## cubic polonium dioxide in Fm-3m
the relaxation of a second structure type (r2SCAN) results
change in DFT band gap on going to the rutile structure: -0.81 eV
ΔV/V_initial (initial phase → rutile phase): 16.3 %